Simulation summary

- Ag2In2Te3S (C2): r²SCAN phonon-induced slope of E_g(T) at room temperature without thermal expansion -0.07 meV/K, band gap ZPR at fixed lattice parameters -28 meV, vibrational correction to the static bandgap at room temperature without lattice expansion -36 meV
- CaCo2P2 (I4/mmm): r²SCAN one-dimensional rms displacement of Ca atoms at 298 K 0.075 angstrom, one-dimensional rms displacement of Co atoms at 298 K 0.067 angstrom, one-dimensional rms displacement of P atoms at 298 K 0.069 angstrom
- Pd9AuBi2 (P4/mmm): r²SCAN bismuth 6p occupation number per atom 2.9, normalized first moment of the occupied Bi 6p projected density of states about E_F -4.48 eV
- NiAu2Zn2, thin (001)-oriented layer, ~11 Å thick, indexed on the ordered crystal's axes: PBEsol density of states within about 0.2 eV of the Fermi energy 0.457 states/eV per atom
- K2GeSe3 (P-1), (101) surface: r²SCAN surface energy 0.1 J/m²
- Fr2TaI6 (I4/mmm): HSE06 max abs(m) in Ta atomic spheres 0.69 Bohr magnetons
- ordered Ba0.5Ca0.5TiO3 (Cm): rigid-ion Morse (force field) (remark: doubtful) volume 12 Å³ per atom
- Y2MgSi2 (P4/mbm): r²SCAN main component V_zz of the EFG tensor at Si -2.67 ×10²¹ V/m², EFG asymmetry parameter η at the Si site 0.80
- ZrCo6Ge6 (Immm): r²SCAN reflection dip wavelength λ_dip 650 nm, R at the reflectance dip 43 %
- Sr2Bi3V3O14 (P-1): r²SCAN m_e* 4.10 m0
- BAs (boron monoarsenide), P_i migration, zinc-blende, singly positive: r²SCAN (remark: this method missed its lab check) migration energy E_m for 3D transport 1.42 eV
- NiRhSn2 (P-3m1): r²SCAN Im ε_inter at ħω = 0.5 eV 21, Im ε_inter at ħω = 0.75 eV 23, Im ε_inter at ħω = 1 eV 27, Im ε_inter at ħω = 1.25 eV 22, Im ε_inter at ħω = 1.5 eV 18, Im ε_inter at ħω = 2 eV 9.6